DFT results

Task: estimate the DFT-r2SCAN result for neutral V_Al in LaPtAl₃ (I4mm, no. 107) (Al-rich conditions).
Answer: ΔE_f 2.22 eV

Task: estimate the DFT-r2SCAN result for a neutral Ge vacancy in SnGe2Si (I-42d) (Ge-rich).
Answer: ΔE_f 2.98 eV